First-principles data

PBEsol predicts that trigonal In<sub>2</sub>Al<sub>4</sub>P<sub>3</sub>Sb<sub>3</sub> in P3m1, no. 156 has a volume of the unit cell of 314.0 Å³ and a number of atoms in the cell of 12. r²SCAN+rVV10 predicts that C₁₂H₁₂AlCl₂N in P2₁, #4 has a volume of the unit cell of 612.1 Å³ and a number of atoms in the cell of 56. MACE-MPA-0 (machine-learned potential) gives cubic SrMgTi<sub>2</sub>O<sub>6</sub> in Fm-3m, no. 225 a volume of the unit cell of 473.0 Å³ and a number of atoms in the cell of 40. r²SCAN+rVV10 predicts that monoclinic CsLiAlSb<sub>2</sub> in C2/m, no. 12 has a volume of the unit cell of 623.2 Å³, a number of formula units Z of 4 and a volume per atom of 31.16 Å³. PET-MAD-S 1.6 (machine-learned potential) predicts that ordered In₀.₂₅Ga₀.₂₅Al₀.₅Sb in P3m1, #156 has a volume of the unit cell (8 atoms) of 245.5 Å³ and a volume per atom of 30.68 Å³. r²SCAN+U predicts that Sr2Pb2CuFeO6 in Pnc2 has a volume of the unit cell of 373.0 Å³ and a number of formula units Z of 2. PET-OMAD-S+D3(BJ) (machine-learned potential) predicts that trigonal CuI in P3m1, no. 156 has a volume of the unit cell (Z = 6) of 282.0 Å³. PBEsol predicts that PtCuZn4 in C2/m has a volume of the unit cell (12 atoms) of 160.6 Å³. PBEsol gives rhombohedral Y<sub>3</sub>MoO<sub>6</sub> in R-3, no. 148 (remark: doubtful: a missing or small moment may come from starting with too little spin, or none) a volume of the unit cell (hexagonal axes, Z = 6) of 773.5 Å³. r²SCAN+rVV10 gives orthorhombic RbYCdS<sub>3</sub> in Cmcm, no. 63 a volume of the unit cell of 640.3 Å³, a number of atoms in the cell of 24 and a volume per atom of 26.68 Å³. Stillinger-Weber (force field) gives rhombohedral Zn<sub>4</sub>SeTe<sub>3</sub> in R3m, no. 160 a volume of the unit cell (hexagonal axes) of 646.1 Å³ and a number of formula units Z of 3. r²SCAN gives orthorhombic BaCa<sub>2</sub>Ag in Cmcm, no. 63 a volume of the unit cell of 625.3 Å³ and a number of formula units Z of 4.